Calculated properties

ScAgCuIn (F-43m) by PBEsol -> formation energy -0.33 eV per atom
Pt₂AuAl₄ (C2/m, monoclinic) by r2SCAN -> states at the Fermi level per eV per atom of its element (Pt 5d) 0.15, states at the Fermi level per eV per atom of its element (Au 5d) 0.066, states at the Fermi level per eV per atom of its element (Al 3p) 0.32
PbFCl-type HoSF by r2SCAN -> mean on site force constant (Ho) 160 N/m, mean on site force constant (S) 140 N/m, mean on site force constant (F) 94 N/m
Al₂In₃NAs₄ (Cm, monoclinic) by r2SCAN -> formation energy -0.41 eV per atom
TaPd₂Cu (Pmmn, orthorhombic) by r2SCAN -> formation energy -0.32 eV per atom
Sr₂YInS₅(010) surface (Cmc2₁, orthorhombic), terminated by S over In, from the bulk band edges by HSE06 -> surface electron affinity 3.94 eV
R3m NiS(10-11) on Pnna BiNbO4(010) by r2SCAN+rVV10 -> shortest distance across 1.93 Å
La5CoBi2 (Pbam) by r2SCAN+rVV10 -> states at Fermi level with spin-orbit coupling 0.68 per eV per atom